According to LDA, Cs2Pb2Br3Cl3 (Cm, no. 8) (remark: doubtful: it relaxed to a cell whose proportions differ from the given one's by over 8%) has a conventional cell volume of 650.6 Å³ and a number of formula units Z of 2. According to r²SCAN, Fe4B (Pm-3m, no. 221) has a unit cell volume of 58.10 Å³ and a number of formula units Z of 1. At the r²SCAN level, Cu3InS4 (I-42m) shows a unit cell volume (Z = 2) of 306.2 Å³. According to MACE-MPA-0 (machine-learned potential), Ti4CO2N (P4/mmm, no. 123) has a unit cell volume of 157.3 Å³ and a number of formula units Z of 2. According to PBEsol, RbAgF5 (C2/m, no. 12) (remark: doubtful: two programs disagree under PBEsol) has a unit cell volume (14 atoms) of 230.5 Å³. According to PBE, gallium mononitride (P-6m2, no. 187) has a cell volume (Z = 1) of 20.64 Å³ and a volume per atom of 10.32 Å³. According to r²SCAN, indium monophosphide has a unit cell volume of 205.9 Å³ and a number of formula units Z of 4. According to r²SCAN, BaPd2Ge (Cmcm) has a volume of the unit cell of 376.3 Å³ and a number of atoms in the cell of 16. According to Stillinger-Weber (force field), cadmium monosulfide (P63mc, no. 186) has a volume of the unit cell (Z = 6) of 298.0 Å³. According to PET-OMat-S (machine-learned potential), HgZnTe2 (I-42d) has a volume of the conventional unit cell of 527.4 Å³ and a number of atoms in the cell of 16. According to PBEsol, xenotime ytterbium(III) phosphate has a volume of the unit cell (Z = 4) of 279.4 Å³. According to PET-OMAD-S+D3(BJ) (machine-learned potential), lutetium orthoniobate (C2/m, no. 12) has a unit cell volume of 350.2 Å³ and a number of atoms in the cell of 24. At the r²SCAN level, KRbSe2O8F2 (P1, no. 1) shows a volume of the conventional unit cell of 228.9 Å³, a number of formula units Z of 1 and a volume per atom of 16.35 Å³. At the r²SCAN level, La5Au2 (C2/c, no. 15) shows a unit cell volume (Z = 4) of 924.0 Å³ and a volume per atom of 33.00 Å³. According to vdW-DF3-opt2, BaLaTi2O5 (P4/mmm, no. 123) has a unit cell volume of 121.2 Å³, a number of formula units Z of 1 and a volume per atom of 13.46 Å³. According to r²SCAN, SnHfSi2O8 (Cmmm, no. 65) has a volume of the conventional unit cell of 240.0 Å³ and a number of atoms in the cell of 24. At the LDA level, RuCu2Ti (F-43m, no. 216) shows a volume of the unit cell of 201.4 Å³ and a number of formula units Z of 4. According to PBE, NbRu3O8 (R-3, no. 148) has a conventional cell volume (hexagonal axes, Z = 3) of 360.3 Å³. At the r²SCAN level, PMW (Pnma, no. 62) shows a volume of the conventional unit cell of 522.0 Å³ and a number of atoms in the cell of 40. According to rev-vdW-DF2, MoSTe (R3m) has a unit cell volume (hexagonal axes) of 191.0 Å³ and a number of atoms in the cell of 9. According to MACE-MPA-0 (machine-learned potential), CeB5C (P4mm, no. 99) has a unit cell volume (Z = 1) of 66.60 Å³. According to PBE, Nb7Sb (P4/mmm, no. 123) has a volume of the unit cell (Z = 1) of 148.6 Å³. According to PBEsol, Cu5Ge (C2/m, no. 12) has a cell volume V of 142.7 Å³, a number of formula units Z of 2 and a volume per atom of 11.89 Å³. According to LDA, MgCdZn3S5 (R3m) has a conventional cell volume (hexagonal axes) of 609.3 Å³ and a number of formula units Z of 3.